First-principles data

| Compound | Functional | Result |
|---|---|---|
| Sr$_{2}$Si (100) [Pnma]/Si (100) [Fd$\bar{3}$m] stack | r2SCAN+rVV10 | shortest distance across 2.37 Å; interface dipole -2.51 eV |
| C (100) [Fd$\bar{3}$m]/NiO (100) [Fm$\bar{3}$m] stack | r2SCAN+rVV10 | shortest distance across 1.43 Å |
| FeNi$_{3}$ (111) [Pm$\bar{3}$m]/Si$_{2}$N$_{2}$O (010) [Cmc2$_{1}$] stack | r2SCAN+rVV10 | shortest distance across 2.03 Å; interface dipole -0.19 eV |
| MoP (10$\bar{1}$1) [P$\bar{6}$m2]/BaTiO$_{3}$ (100) [P4mm] stack | r2SCAN+rVV10 | shortest distance across 2.12 Å; interface dipole -0.19 eV |
| CdS (110) [F$\bar{4}$3m]/Cu$_{2}$O (110) [Pn$\bar{3}$m] stack | r2SCAN+rVV10 | shortest distance across 2.14 Å |
| Er (0001) [P6$_{3}$/mmc]/HfO$_{2}$ (111) [Fm$\bar{3}$m] stack | r2SCAN+rVV10 | shortest distance across 2.16 Å; interface dipole 0.170 eV |
| Ru$_{5}$Si$_{3}$ (110) [Pbam]/InGaSb$_{2}$ (100) [P$\bar{4}$m2] [zincblende (110)] stack | r2SCAN+rVV10 | shortest distance across 2.47 Å; interface dipole 0.03 eV |
| ZrB$_{2}$ (0001) [P6/mmm]/InSe (0001) [P$\bar{6}$m2] stack | r2SCAN+rVV10 | shortest distance across 2.57 Å; interface dipole -0.32 eV |
| TaBO$_{4}$ (110) [I4$_{1}$/amd]/ZnSiO$_{3}$ (100) [C2/c] stack | r2SCAN+rVV10 | shortest distance across 2.00 Å |
| SiO$_{2}$ (10$\bar{1}$0) [P3$_{2}$21]/4H SiC (11$\bar{2}$0) stack | r2SCAN+rVV10 | shortest distance across 1.65 Å |
| Sb$_{2}$Te (0001) [P$\bar{3}$m1]/SiC (110) [F$\bar{4}$3m] stack | r2SCAN+rVV10 | shortest distance across 2.20 Å; interface dipole -0.37 eV |
| Fd-3m LaNi2(111) on F-43m AlSb(111)A, fit 3 | r2SCAN+rVV10 | shortest distance across 2.40 Å; interface dipole -0.430 eV |
| HoAs (100) [Fm$\bar{3}$m]/MgB$_{9}$N (0001) [R$\bar{3}$m] stack | r2SCAN+rVV10 | shortest distance across 2.15 Å; interface dipole -0.22 eV |
| P63/mmc Ti3SiC2(0001) on P-43m Cu3VS4(110) | r2SCAN+rVV10 | shortest distance across 2.44 Å; interface dipole -0.662 eV |
| RhTe (10$\bar{1}$0) [P6$_{3}$/mmc]/Ba$_{2}$ZnAs$_{2}$ (010) [Ibam] stack | r2SCAN+rVV10 | shortest distance across 3.31 Å; interface dipole 2.06 eV |
| PdHg (101) [P4/mmm]/MgNb$_{2}$O$_{6}$ (110) [Pbcn] stack | r2SCAN+rVV10 | shortest distance across 2.17 Å; interface dipole -0.17 eV |